| Crystal | Space group | Functional | Result | lab value |
|---|---|---|---|---|
| VMoTe$_{4}$ | P$\bar{6}$m2 | r²SCAN+rVV10 shifted to the HSE06 gap | refractive index at long wavelengths 4.02; electronic permittivity 16.2; refractive index at 589 nm 4.38; birefringence at long wavelengths 0.858; birefringence at 589 nm 1.171; onset of direct absorption at 1 per μm 0.88 eV | - |
| FrClF4 | Immm | r²SCAN shifted to the HSE06 gap | refractive index at long wavelengths 1.67; electronic permittivity 2.78; refractive index at 589 nm 1.69; birefringence at long wavelengths 0.342; birefringence at 589 nm 0.371; Abbe number 36 | - |
| K$_{3}$PaV$_{2}$O$_{8}$ | C2/m | r²SCAN shifted to the HSE06 gap | refractive index at long wavelengths 1.91; electronic permittivity 3.63; refractive index at 589 nm 2.00; birefringence at long wavelengths 0.057; birefringence at 589 nm 0.028; onset of direct absorption at 1 per μm 2.69 eV | - |
| GaRhCl$_{6}$ | C2 | r²SCAN+rVV10 shifted to the HSE06 gap | refractive index at long wavelengths 2.05; electronic permittivity 4.20; refractive index at 589 nm 2.12; birefringence at long wavelengths 0.099; birefringence at 589 nm 0.119; Abbe number 19 | - |
| K$_{6}$CoF$_{8}$ | R$\bar{3}$m | r²SCAN+U shifted to the HSE06 gap | refractive index at long wavelengths 1.40; electronic permittivity 1.95; refractive index at 589 nm 1.40; Abbe number 81; onset of direct absorption at 1 per μm 6.44 eV; calculated onset above band gap 1.83 eV | - |
| FrCr(CO$_{3}$)$_{2}$ | R$\bar{3}$ | r²SCAN+U shifted to the HSE06 gap | refractive index at long wavelengths 1.73; electronic permittivity 3.00; refractive index at 589 nm 1.76; birefringence at long wavelengths 0.191; birefringence at 589 nm 0.208; Abbe number 37 | - |
| SrI$_{2}$ | Pbca | r²SCAN shifted to the HSE06 gap+SOC | refractive index at long wavelengths 1.97; electronic permittivity 3.86; refractive index at 589 nm 2.02; birefringence at long wavelengths 0.013; birefringence at 589 nm 0.014; Abbe number 23 | SrI2 (Pbca): refractive index = 2.05 (at 435 nm, Eu-doped scintillator, at emission maximum) |
| SrAl2O4 | P6122 | r²SCAN shifted to the HSE06 gap | refractive index at long wavelengths 1.63; electronic permittivity 2.66; refractive index at 589 nm 1.65; birefringence at long wavelengths 0.003; birefringence at 589 nm 0.002; Abbe number 60 | SrAl2O4 (P21): refractive index = 1.649 (at 589 nm, least principal value) |
| K2Mg2SeS2 | C2/m | r²SCAN+rVV10 shifted to the HSE06 gap | refractive index at long wavelengths 1.92; electronic permittivity 3.69; refractive index at 589 nm 1.99; birefringence at long wavelengths 0.053; birefringence at 589 nm 0.064; Abbe number 19 | - |
| Al$_{2}$AmSe$_{4}$ | Cccm | r²SCAN+rVV10 shifted to the HSE06 gap | refractive index at long wavelengths 2.39; electronic permittivity 5.70; refractive index at 589 nm 2.55; birefringence at long wavelengths 0.050; birefringence at 589 nm 0.060; onset of direct absorption at 1 per μm 2.39 eV | - |
| Cd5V3O(PO4)6 | C2/c | r²SCAN+U shifted to the HSE06 gap | refractive index at long wavelengths 1.77; electronic permittivity 3.13; refractive index at 589 nm 1.79; birefringence at long wavelengths 0.035; birefringence at 589 nm 0.039; Abbe number 45 | - |
| Rb3Na2I3Cl2 | I4/mmm | r²SCAN shifted to the HSE06 gap+SOC | refractive index at long wavelengths 1.66; electronic permittivity 2.74; refractive index at 589 nm 1.69; birefringence at long wavelengths 0.006; birefringence at 589 nm 0.006; Abbe number 28 | - |
| Mn2Nb3VO12 | Pc | r²SCAN+U shifted to the HSE06 gap | refractive index at long wavelengths 2.39; electronic permittivity 5.72; refractive index at 589 nm 2.61; birefringence at long wavelengths 0.158; birefringence at 589 nm 0.227; onset of direct absorption at 1 per μm 2.31 eV | - |
| Ba$_{3}$CeTh$_{2}$P$_{6}$ | C2/m | r²SCAN+rVV10 shifted to the HSE06 gap | refractive index at long wavelengths 3.46; electronic permittivity 11.9; refractive index at 589 nm 2.95; birefringence at long wavelengths 0.252; birefringence at 589 nm 0.046; onset of direct absorption at 1 per μm 1.06 eV | - |
| ordered W$_{0.5}$Mo$_{0.5}$Te$_{1.5}$Se$_{0.5}$ | P$\bar{6}$m2 | r²SCAN+rVV10 shifted to the HSE06 gap | refractive index at long wavelengths 3.87; electronic permittivity 15.0; refractive index at 589 nm 4.41; birefringence at long wavelengths 0.793; birefringence at 589 nm 0.663; onset of direct absorption at 1 per μm 1.31 eV | - |
| C$_{10}$H$_{16}$ClN | P2$_{1}$ | r²SCAN+rVV10 shifted to the HSE06 gap | refractive index at long wavelengths 1.64; electronic permittivity 2.68; refractive index at 589 nm 1.67; birefringence at long wavelengths 0.092; birefringence at 589 nm 0.103; Abbe number 33 | - |